Simulation summary

[MACE-MPA-0 (machine-learned potential)] Cu4Zn2Sn2SeS7 (space group P1), close pair: pair interaction energy E_int (negative values indicate attraction) = -0.009 eV
[GAM] Nb8FeCo7Si8 (space group P-4m2), far pair (remark: doubtful: it includes the strain energy of another functional's geometry): pair interaction energy E_int (negative values indicate attraction) = -0.042 eV
[r²SCAN0] Be6Cd2Zn4Te11Br (space group P3m1), far pair (remark: doubtful: it includes the strain energy of another functional's geometry): pair interaction energy E_int (negative values indicate attraction) = -2.184 eV
[MACE-MPA-0 (machine-learned potential)] CdAg5Al10 (space group Cm), close pair (remark: doubtful: the cells may differ in a second way, such as a distortion that only some of them made, so their differences needn't come from the stated change): pair interaction energy E_int (negative values indicate attraction) = -0.074 eV